Calculated properties

r²SCAN gives monoclinic Rb3LaAc2O6 (C2/m) an elastic stiffness C44 of 21.6 GPa, an elastic stiffness C55 of 21.6 GPa, an elastic stiffness C66 of 46.3 GPa, an elastic stiffness C15 of -0.8 GPa, an elastic stiffness C25 of 0.6 GPa and an elastic stiffness C35 of -0.1 GPa.

r²SCAN gives orthorhombic K2TiAs2 (Ibam) a formation enthalpy of -0.83 eV per atom.

r²SCAN gives orthorhombic Sr4Cu3Zn (Pmm2) a shear elastic modulus of 13.0 GPa, an E of 33.6 GPa, a Poisson ratio (ν) of 0.29, a ρ_calc of 4.33 g/cc, a B of 25.1 GPa and an elastic anisotropy (universal index) of 1.7.

r²SCAN gives cubic ZrTa3C4 (Pm-3m) an ε_2^inter(3 eV) of 5.9 and an ε_2^inter(5 eV) of 14.

r²SCAN gives L21 Ni2HfGa a centre wavenumber of the strongest Raman band of 104 1/cm.

r²SCAN+rVV10 gives monoclinic Cs2RbBAs2 (C2/c) a magnitude of the Rb quadrupole coupling constant of 6.85 MHz, a highest pure quadrupole resonance frequency of rubidium of 3.65 MHz, a B-site V_zz of -2.59 ×10²¹ V/m², a B-site field-gradient asymmetry parameter of 0.02, a magnitude of the B quadrupole coupling constant of 2.54 MHz and a highest pure quadrupole resonance frequency of boron of 1.27 MHz.

r²SCAN predicts that triclinic Na2Zn(SeO4)2·2H2O (P-1) has a ΔE_hull of 0.0 meV/atom, a cohesive energy E_c of 3.67 eV per atom and a ρ_calc of 3.52 g/cc.

r²SCAN+rVV10 gives triclinic BeSi3B21As3 (P1) a V/N of 10.1 Å3/atom.

r²SCAN+rVV10 gives the (110) surface plane of monoclinic K3TeSeSCl (Pm) a specific surface energy of 0.29 J/m2.

r²SCAN predicts that tetragonal Nb3Rh2Pt (P4/mmm) has a real permittivity ε′ at 633 nm of -4.4 and an imaginary part of the dielectric function at 633 nm of 36.

r²SCAN predicts that monoclinic ScZr2Ni2 (C2/m) has a nearest-neighbour spacing d(Ni–Ni) of 2.58 angstrom, a first-neighbor distance r(Sc–Ni) of 2.59 angstrom and a first-neighbor distance r(Zr–Ni) of 2.66 angstrom.

r²SCAN gives orthorhombic Sr2RhSi3 (Fmmm) a Sr 4d PDOS at E_F (states/eV/Sr atom) of 0.33, a Rh 4d PDOS at E_F (states/eV/Rh atom) of 0.71 and a Si 3p PDOS at E_F (states/eV/Si atom) of 0.45.

derived from AMSET without the carriers' screening of phonons (r²SCAN's bands fitted to HSE06's, with spin-orbit coupling), and from the phonons' Boltzmann equation (r²SCAN+rVV10) gives ZnAlSbTe (Pmn21) (temperature: 600, bands: hse06, carriers: holes, doping: 19) a dimensionless figure of merit at 600 K, optimized over hole concentration, with the phonon thermal conductivity scaled from 300 K of 0.134.

r²SCAN gives Y3Ru3Zn (Cmcm) an average Bader charge of Y of 1.57 e, an average Bader charge of Ru of -1.48 e and an average Bader charge of Zn of -0.28 e.

r²SCAN gives the (30-34) surface plane of hexagonal Er2Zr3Sn4 (P6_3/mcm) a specific surface energy of 1.14 J/m2.

r²SCAN predicts that orthorhombic SrSi (Pnma) has a wavelength at the reflectance minimum of 490 nm and a dip reflectance of 32 %.